Simulation summary

Q: What does r2SCAN meta-GGA give for LiAlW₂N₄ (Pnnm)?
A: The volume of the unit cell (16 atoms) is 145.0 Å³.

Q: What does GGA-PBE give for CaPbZr₂O₆ (Amm2)?
A: The volume of the unit cell (20 atoms) is 284.8 Å³ and the volume per atom is 14.24 Å³.

Q: What does HSE06 hybrid DFT give for K2PdF3Cl (Amm2)?
A: The volume of the unit cell is 290.9 Å³ and the number of atoms in the cell is 14.

Task: estimate the GGA-PBEsol result for NaMgP (P6₃mc).
Answer: volume of the unit cell 147.7 Å³, number of atoms in the cell 6 and volume per atom 24.61 Å³

Task: estimate the GGA-PBE result for Li2MgTl (Fm-3m).
Answer: volume of the unit cell 310.1 Å³, number of formula units Z 4 and volume per atom 19.38 Å³

Task: estimate the r2SCAN meta-GGA result for alpha-SnSe (Pnma).
Answer: volume of the unit cell (Z = 4) 226.3 Å³

Q: What does DFT-LDA give for ZnWO4 (I41/a) (remark: doubtful: it relaxed to a cell whose proportions differ from the given one's by over 8%)?
A: The volume of the unit cell is 246.1 Å³ and the number of formula units Z is 4.

Q: What does GGA-PBE give for Li₂Mo₃S₄ (P1)?
A: The volume of the unit cell is 297.2 Å³ and the number of atoms in the cell is 18.

Q: What does r2SCAN meta-GGA give for BaAl₃Si (I4mm)?
A: The volume of the unit cell (Z = 2) is 224.8 Å³.

Task: estimate the GGA-PBEsol result for BaCaMgN₂ (P3m1).
Answer: volume of the unit cell (5 atoms) 88.55 Å³ and volume per atom 17.71 Å³

Task: estimate the r2SCAN meta-GGA result for BaZn₂N₂ (P3̄m1).
Answer: volume of the unit cell (5 atoms) 73.30 Å³

Q: What does r2SCAN meta-GGA give for titania (P6₂22)?
A: The volume of the unit cell is 177.2 Å³ and the number of atoms in the cell is 9.

Q: What does MACE-MPA-0 (machine-learned potential) give for TaHfCN (Pmm2)?
A: The volume of the unit cell is 94.57 Å³ and the number of formula units Z is 2.

Task: estimate the PBE+D3(BJ) result for W₄S₅Se₃ (P3m1).
Answer: volume of the unit cell 219.6 Å³ and number of formula units Z 1

Q: What does GGA-PBEsol give for TaIr₃ (P6₃/mmc)?
A: The volume of the unit cell (8 atoms) is 117.1 Å³.

Q: What does GGA-PBEsol give for ZnNiPd6 (P4/mmm)?
A: The volume of the unit cell (8 atoms) is 111.0 Å³.

Task: estimate the OFR2 result for long-period superstructure ε-Cu₃Sn.
Answer: volume of the unit cell (80 atoms) 1106 Å³

Q: What does rMS-RPBEl give for ScHf₃Zr₂ (P6̄2m)?
A: The volume of the unit cell (6 atoms) is 137.1 Å³.

Task: estimate the GGA-PBEsol result for Ga₃P₂As (P3m1).
Answer: volume of the unit cell (6 atoms) 125.5 Å³ and volume per atom 20.91 Å³

Task: estimate the HISS result for monoclinic nickel(II) tungstate (remark: not the ground state).
Answer: volume of the unit cell (Z = 2) 126.9 Å³

Task: estimate the GGA-PBEsol result for In₂AlGaN₄ (P3m1).
Answer: volume of the unit cell (8 atoms) 105.2 Å³

Q: What does r2SCANh give for Ir7VN16 (P1)?
A: The volume of the unit cell (Z = 1) is 217.0 Å³.

Task: estimate the r2SCAN meta-GGA result for Ir₂NiGa (P4/mmm).
Answer: volume of the unit cell 52.48 Å³ and number of atoms in the cell 4

Q: What does r2SCAN meta-GGA give for Fe3As (Pm-3m)?
A: The volume of the unit cell (Z = 1) is 51.00 Å³ and the volume per atom is 12.75 Å³.